La3Co4Sn4 (#217); r²SCAN; lanthanum electric field gradient (V_zz) -22.3 ×10²¹ V/m²; asymmetry parameter η of the La EFG tensor 0.00; absolute value of eQV_zz/h at the lanthanum nucleus 111 MHz; highest zero-field quadrupole resonance frequency of the La nuclei 23.8 MHz; cobalt electric field gradient (V_zz) 2.42 ×10²¹ V/m²; asymmetry parameter η of the Co EFG tensor 0.96
MnVF4 (#65); r2SCAN+U; elastic constant C44 28.1 GPa; elastic constant C55 29.1 GPa; elastic constant C66 8.5 GPa